DFT results

Crystal, Space group, Case, Method, Remark, Calculated VBM–CBM gap [eV], measured
L12 TaCo3, Pm-3m, -, DFT-HSE06, -, 0.00, -
FeInO₃, "R32, rhombohedral", -, DFT-r2SCAN, -, 1.85, -
BrN₂PuSm, "P2₁/m, monoclinic", -, DFT-HSE06, 4f levels left out, 1.67, -
Mg3Ga2Se6, C2, -, G0W0 with spin-orbit coupling, -, 3.42, -
Bi₂CaF₈, "I4/mmm, tetragonal", -, DFT-HSE06, -, 5.09, -
(1 0 0) Cr₈V surface, "I4/mmm, tetragonal", thickness t = 8.5 Å, DFT-r2SCAN, -, 0.00, -
AgCuSn, "I4/mmm, tetragonal", -, DFT-HSE06, -, 0.00, -
AgBaF₆Sc, "P3̄1c, trigonal", -, DFT-HSE06, -, 5.23, -
GeMgSe₃, "R3̄, rhombohedral", -, HISS, -, 0.88, -
CsF₅MgTl₂, "Immm, orthorhombic", -, DFT-HSE06, -, 4.78, -
B₂NaO₅Sc, "P2₁/c, monoclinic", -, DFT-HSE06, -, 7.01, -
Na2MgHgF6, R3, +1% uniaxial strain along [1-100], DFT (LDA), -, 2.84, -
Al₂Ir₃Mn₃Ta₃Tl, "Imm2, orthorhombic", (001) in-plane biaxial strain of -2.25%, HISS, -, 1.29, -
Mg2HfO4, Imma, -, DFT-HSE06, -, 5.95, -
Li2TiF6, P-31m, -, DD-RSH-CAM, -, 11.00, -
LaPtSi, "Fdd2, orthorhombic", -, AM05, -, 0.00, "LaPtSi (tI12, I41md): band gap = 0 eV (a metal, no gap)"
Cl₃INb, "Immm, orthorhombic", -, DFT-HSE06, -, 1.99, -
BiNaO₂, "C2/c, monoclinic", -, DFT-HSE06, -, 1.81, -
Ga₂MgTe₄, "I4̄, tetragonal", -, G0W0 with spin-orbit coupling, -, 2.32, -
AuC₂N₃, "Cmcm, orthorhombic", (001) in-plane biaxial strain of -2.4%, HSE06+D3, -, 3.49, -
(1 0 0) Mg₄NiO₅ surface, "C2/m, monoclinic", thickness t = 8.6 Å, DFT-HSE06, -, 0.33, -
BaGa₅Ru₂, "Immm, orthorhombic", "ε_biax = +1% in the (001) plane, all other strains zero", DFT-PBEsol, -, 0.00, -
Li5TlO4, P2/m, -, DFT-HSE06, -, 3.33, -
CeCoC2, Cc, "(010) surface, 7.8 Å film", DFT-HSE06, -, 0.00, -
Bi₄Pt₄Ti₃, "I4̄2m, tetragonal", -, DFT-HSE06, -, 0.73, -
ilmenite ferrous titanate, -, -, r2SCANh, -, 1.66, -
CsLiS₂Zn, "I4̄m2, tetragonal", -, SCAN, -, 3.12, -
Ca₂DyS₃, "P3̄m1, trigonal", -, WC, -, 0.00, -
Cs₂O₆PaU, "Fm3̄m, cubic", -, DFT-HSE06, -, 3.80, -
C₁₂H₁₆FNO₄, "P1̄, triclinic", -, DFT-HSE06, -, 4.71, -
As₃AuIn₄Sb₂, "Imm2, orthorhombic", -, DFT-HSE06, -, 0.00, -
Pd3V2S8, P-3m1, "sheet, 3 layers", sX-LDA, -, 1.99, -